Pt5InAs (space group P4/mmm)
functional: DFT (r2SCAN)
bulk modulus: 210 GPa